Simulation summary

[r2SCAN meta-GGA] AgSn2GeSe4 (#10): DOS at the Fermi level = 0.29 per eV per atom
[r2SCAN meta-GGA] LaPdAl4Ge2 (#166): D_calc = 5.068 g/cm^3, average nearest-neighbor distance ⟨dNN⟩ = 2.615 angstrom, cell length a = 4.192 angstrom, c-axis lattice parameter = 32.20 angstrom, mean distance d_avg of the 8 nearest atoms from the Pd site = 2.536 angstrom